Compound; Space group; System; Theory; Calculated Eg^dir [eV]
ScAgF4; P21/c; (010) surface, 12.9 Å film; HSE06; 4.530